Computed values

Within r2SCAN+rVV10, Br4Fr8I3 (C2/m) is found to have a n(I 5p) per atom summed over filled states of 5.7, an occupied I 5p band center relative to the Fermi level of -4.11 eV, a n(Br 4p) per atom summed over filled states of 5.8 and an occupied Br 4p band center relative to the Fermi level of -4.38 eV.